Computed values

* Cu$_2$Ca$_2$PAs (space group P$\bar{6}$m2, hexagonal): DFT-HSE06 conventional cell volume 116.1 Å³, number of atoms in the cell 6
* AlV$_2$C MAX phase (space group P6$_3$/mmc, hexagonal): DFT-PBEsol conventional cell volume (8 atoms) 94.18 Å³, volume per atom 11.77 Å³
* Ge$_7$Si (space group Pmm2, orthorhombic): DFT-PBEsol conventional cell volume 180.6 Å³, number of formula units Z 1
* YNi4Ge2 (space group P42/mnm): DFT-PBE conventional cell volume (Z = 2) 198.7 Å³, volume per atom 14.19 Å³
* Zn$_3$Li$_2$ (space group P$\bar{3}$m1, trigonal): DFT-PBEsol conventional cell volume (5 atoms) 76.70 Å³
* BaMg3In2 (space group P6/mmm): DFT-r2SCAN conventional cell volume (Z = 1) 172.3 Å³
* TaSbO$_4$ (space group P2$_1$/c, monoclinic): DFT-HSE06 conventional cell volume 347.0 Å³, number of atoms in the cell 24
* rosiaite (PbSb$_2$O$_6$): DFT-r2SCAN conventional cell volume 132.4 Å³, number of formula units Z 1
* LaPO$_4$ (space group I4$_1$/amd, tetragonal): SevenNet-0 (machine-learned potential) conventional cell volume 337.0 Å³, number of atoms in the cell 24
* B1 KF: DFT-PBEsol conventional cell volume (Z = 4) 149.7 Å³
* TaRu3N4 (space group P-3m1): DFT-PBE conventional cell volume 87.17 Å³, number of formula units Z 1, volume per atom 10.90 Å³
* SnInAu$_6$ (space group Fm$\bar{3}$m, cubic): DFT-PBEsol conventional cell volume (32 atoms) 582.3 Å³
* Rh$_2$Ti (space group P2/m, monoclinic): DFT-PBEsol conventional cell volume 83.93 Å³, number of formula units Z 2
* RbSbO(OH)4 (space group P-1): DFT-r2SCAN conventional cell volume (22 atoms) 253.7 Å³, volume per atom 11.53 Å³
* Pd$_4$CsS$_2$ (space group Cmmm, orthorhombic): DFT-r2SCAN conventional cell volume (Z = 2) 291.1 Å³
* InAsO4 (space group Cmmm): DFT-PBEsol conventional cell volume 133.0 Å³, number of formula units Z 2, volume per atom 11.08 Å³
* NdRh3C (space group Pm-3m): PET-OMat-S (machine-learned potential) conventional cell volume (5 atoms) 75.40 Å³
* RhMoTi$_2$ (space group Pm$\bar{3}$m, cubic): DFT-PBEsol conventional cell volume (16 atoms) 236.1 Å³
* HgF (space group I4/mmm, tetragonal): DFT-PBEsol conventional cell volume (8 atoms) 147.3 Å³
* SnO2 (space group P3121): DFT-PBE conventional cell volume 166.0 Å³, number of atoms in the cell 9, volume per atom 18.44 Å³
* Sr6SnSiNF (space group F-43m): DFT-PBEsol conventional cell volume (40 atoms) 1066 Å³, volume per atom 26.65 Å³
* K3Y3PuS8 (space group R-3m): r2SCAN+rVV10 conventional cell volume (hexagonal axes, Z = 3) 1224 Å³, volume per atom 27.19 Å³
* Ba$_4$Sb$_3$ (space group I$\bar{4}$3d, cubic): SevenNet-0 (machine-learned potential) conventional cell volume (28 atoms) 1187 Å³
* andradite (Fe$_2$Ca$_3$Si$_3$O$_{12}$): revTPSS conventional cell volume 1773 Å³, number of atoms in the cell 160, volume per atom 11.08 Å³